First-principles data

Within DFT-r2SCAN, HfRhPdAu intermetallic (No. 47) is found to have a resistivity–mean free path product along the worst axis of 56.5 ×10⁻¹⁶ Ω m².
Pu2N2Te (No. 139) was studied in DFT-r2SCAN, where its resistivity–mean free path product along the worst axis equals 136 ×10⁻¹⁶ Ω m² and its transport spin polarisation equals 100 %.
V4ZnAsN2 (No. 187) was studied in DFT-r2SCAN, where its resistivity–mean free path product along the worst axis equals 45.7 ×10⁻¹⁶ Ω m².
Mn6CoNi intermetallic (No. 123) was studied in DFT-r2SCAN, where its resistivity–mean free path product along the worst axis equals 26.7 ×10⁻¹⁶ Ω m² and its transport spin polarisation equals -29 %.
CaMg3Cu2 intermetallic (No. 191) was studied in DFT-r2SCAN, where its resistivity–mean free path product along the worst axis equals 19.1 ×10⁻¹⁶ Ω m².
Within DFT-r2SCAN, CaLaAu2 intermetallic (No. 38) is found to have a resistivity–mean free path product along the worst axis of 30.7 ×10⁻¹⁶ Ω m².
the bismuth scandium nitride BiSc3N2 (No. 194) was studied in DFT-r2SCAN, where its resistivity–mean free path product along the worst axis equals 32.6 ×10⁻¹⁶ Ω m².
Within DFT-r2SCAN, the molybdenum nickel phosphide MoNiP8 (No. 163) is found to have a resistivity–mean free path product along the worst axis of 103 ×10⁻¹⁶ Ω m².
Within DFT-r2SCAN, Ni15ZnSn4 intermetallic (No. 123) is found to have a resistivity–mean free path product along the worst axis of 36.4 ×10⁻¹⁶ Ω m² and a transport spin polarisation of 22 %.
Within DFT-r2SCAN, FePS (No. 10) is found to have a resistivity–mean free path product along the worst axis of 403 ×10⁻¹⁶ Ω m² and a transport spin polarisation of 73 %.
the niobium arsenide Nb3As (No. 86) was studied in DFT-r2SCAN, where its resistivity–mean free path product along the worst axis equals 31.3 ×10⁻¹⁶ Ω m².
Within DFT-r2SCAN, the nickel gallium antimonide Ni7GaSb2 (No. 139) is found to have a resistivity–mean free path product along the worst axis of 14.9 ×10⁻¹⁶ Ω m².
Within DFT-r2SCAN, Hf4CuAg (P4/mmm) is found to have a resistivity–mean free path product along the worst axis of 39.2 ×10⁻¹⁶ Ω m².
the calcium platinum copper silicide Ca2Pt3CuSi4 (No. 115) was studied in DFT-r2SCAN, where its resistivity–mean free path product along the worst axis equals 41.8 ×10⁻¹⁶ Ω m².
Within r2SCAN+U+rVV10, the copper manganese iodide CuMn3I8 (No. 12) is found to have a resistivity–mean free path product along the worst axis of 289 ×10⁻¹⁶ Ω m² and a transport spin polarisation of 100 %.
Within DFT-r2SCAN, the strontium rhodium zinc germanide SrRhZnGe2 (No. 119) is found to have a resistivity–mean free path product along the worst axis of 15.8 ×10⁻¹⁶ Ω m².
Within DFT-r2SCAN, La2PdZn5 (Cmcm) is found to have a resistivity–mean free path product along the worst axis of 31.4 ×10⁻¹⁶ Ω m².
SrPtSn intermetallic (No. 12) was studied in DFT-r2SCAN, where its resistivity–mean free path product along the worst axis equals 46.2 ×10⁻¹⁶ Ω m².
Within DFT-r2SCAN, BaMgAu2 intermetallic (No. 62) is found to have a resistivity–mean free path product along the worst axis of 28.3 ×10⁻¹⁶ Ω m².
TaNb2Mo2 intermetallic (No. 63) was studied in DFT-r2SCAN, where its resistivity–mean free path product along the worst axis equals 9.89 ×10⁻¹⁶ Ω m².
Y4IrSeS2 (No. 10) was studied in DFT-r2SCAN, where its resistivity–mean free path product along the worst axis equals 21.6 ×10⁻¹⁶ Ω m².
Within DFT-r2SCAN, the thallium rhodium fluoride Tl2RhF8 (No. 12) is found to have a resistivity–mean free path product along the worst axis of 59.0 ×10⁻¹⁶ Ω m².
CaRh2Ge2 (I4/mmm) was studied in DFT-r2SCAN, where its resistivity–mean free path product along the worst axis equals 21.5 ×10⁻¹⁶ Ω m².
Ba2Mg3In2 intermetallic (No. 12) was studied in DFT-r2SCAN, where its resistivity–mean free path product along the worst axis equals 47.9 ×10⁻¹⁶ Ω m² and its transport spin polarisation equals 12 %.